DFT-r2SCAN predicts that AgRhO2 (P6_3/mmc) has a cell volume V (8 atoms) of 102.0 Å³.
GFN1-xTB (tight binding) gives NbMoSe4 (Pmma) a unit cell volume (12 atoms) of 226.5 Å³ and a volume per atom of 18.88 Å³.
r2SCAN+U gives Na2Cu2(P2O7)F2 (C2/c) a unit cell volume (60 atoms) of 696.6 Å³.
DFT-PBEsol predicts that CaAlNO (Pca2_1) has a volume of the unit cell of 210.2 Å³, a number of formula units Z of 4 and a volume per atom of 13.14 Å³.
PET-OMat-S (machine-learned potential) gives KErS2 (P63/mmc) a unit cell volume (8 atoms) of 205.6 Å³.
DFT-r2SCAN gives Li2PdSi (F-43m) a cell volume of 206.2 Å³, a number of formula units Z of 4 and a volume per atom of 12.89 Å³.
PET-OMat-S (machine-learned potential) predicts that Ag3In (Pmmn) has a volume of the conventional unit cell of 152.1 Å³, a number of formula units Z of 2 and a volume per atom of 19.01 Å³.
DFT-r2SCAN gives Ti4MnGaAl2 (P4/mmm) a cell volume V (8 atoms) of 128.2 Å³.